| crystal | space group | expt. | theory | remark | result |
|---|---|---|---|---|---|
| Hf1 Pt1 Zn2 | F-43m, No. 216 | - | DFT-r2SCAN | - | ρ 13.19 g/cm³; energy above the convex hull of competing phases 79 meV per atom; atomisation energy per atom 4.36 eV atom⁻¹; D(E$_{F}$) 0.40 per eV per atom |
| Fe2 S5 Sb1 Sc1 | P-1, No. 2 | - | r²SCAN+rVV10 | - | ρ 3.63 g/cm³; energy above the convex hull of competing phases 63 meV per atom; atomisation energy per atom 4.48 eV atom⁻¹ |
| C3 Cr1 O6 | R-3, No. 148 | - | r²SCAN+U+rVV10 | - | ρ 2.04 g/cm³; energy above the convex hull of competing phases 99 meV per atom |
| Ge2ReO6 | P-31m | - | DFT-r2SCAN | - | ρ 8.00 g/cm³; energy above the convex hull of competing phases 110 meV per atom; atomisation energy per atom 5.24 eV atom⁻¹ |
| B2 Cr1 | P6$_{3}$/mmc, No. 194 | B2 Cr1 (C32, P6/mmm): density = 5 g/cm³ | DFT-r2SCAN | - | ρ 5.26 g/cm³; energy above the convex hull of competing phases 11 meV per atom; atomisation energy per atom 5.63 eV atom⁻¹; D(E$_{F}$) 0.31 per eV per atom |
| Cl3 Hg1 Na1 | Pnma, No. 62 | - | r²SCAN+rVV10 | - | ρ 4.24 g/cm³; energy above the convex hull of competing phases 46 meV per atom; atomisation energy per atom 2.48 eV atom⁻¹ |
| Cu8 F6 S1 | R-3, No. 148 | - | DFT-r2SCAN | - | ρ 5.981 g/cm³; mean nearest-neighbour distance 1.972 angstrom; lattice parameter along the a axis 7.807 angstrom; average Cu-site bond length (first coordination sphere) 2.000 angstrom |
| Ruddlesden–Popper Sr$_{4}$Ti$_{3}$O$_{10}$ | - | - | r²SCAN+U+rVV10 | - | ρ 5.09 g/cm³; energy above the convex hull of competing phases -1 meV per atom |
| La2 Mg1 Pt1 Se5 | P2$_{1}$, No. 4 | - | r²SCAN+rVV10 | - | ρ 6.78 g/cm³; energy above the convex hull of competing phases 45 meV per atom; atomisation energy per atom 5.00 eV atom⁻¹ |
| Co1 O5 Sr2 Y1 | P2$_{1}$/c, No. 14 | - | r²SCAN+U | - | ρ 5.01 g/cm³; energy above the convex hull of competing phases 43 meV per atom |
| Lu2 O7 Zr2 | C2/m, No. 12 | - | DFT-r2SCAN | - | ρ 6.17 g/cm³; energy above the convex hull of competing phases 133 meV per atom; atomisation energy per atom 7.31 eV atom⁻¹ |
| Ga6 S2 Se2 Te5 | C2/m, No. 12 | - | r²SCAN+D3(BJ) | - | ρ 5.447 g/cm³; mean nearest-neighbour distance 2.508 angstrom; lattice parameter along the a axis 20.18 angstrom; lattice parameter b 3.766 angstrom; c-axis lattice parameter 10.55 angstrom; angle between the a and c axes of the conventional cell 103.5 degrees |
| Au5PbGe | P4/mmm | - | DFT-PBEsol | - | ρ 15.51 g/cm³; mean nearest-neighbour distance 2.741 angstrom; lattice parameter along the a axis 4.390 angstrom; c-axis lattice parameter 7.025 angstrom; average Au-site bond length (first coordination sphere) 2.877 angstrom |
| C4 Mg1 O1 Ti4 | I4/mmm, No. 139 | - | DFT-r2SCAN | - | ρ 4.59 g/cm³; atomisation energy per atom 6.64 eV atom⁻¹; D(E$_{F}$) 0.129 per eV per atom |
| As1 Ga1 O5 Si1 | P2$_{1}$/c, No. 14 | - | r²SCAN+rVV10 | - | ρ 3.75 g/cm³; energy above the convex hull of competing phases 150 meV per atom; atomisation energy per atom 5.22 eV atom⁻¹ |
| a-Ge$_{41}$As$_{20}$Sb$_{8}$Te$_{31}$ (at.%) | - | - | r²SCAN+rVV10 | a learned potential made the glass | mass density 5.42 g/cm³ |